Calculated properties

## rhombohedral Hf2PSe2 (R-3m)
PBEsol+SOC results
SC transition temperature (mu star = 0.10): 0.50 K
SC transition temperature (mu star = 0.16): 0.00 K

## cubic CaPtSi (calcium platinum silicide) (P213)
PBEsol+SOC results
SC transition temperature (mu star = 0.10): 0.00 K
SC transition temperature (mu star = 0.16): 0.00 K